r2SCAN run on trigonal SrGeTeO6 (space group No. 149) finished: maximum directional lattice thermal conductivity at 300 K from the Boltzmann transport equation with r2SCAN = 12.31 W/(m·K)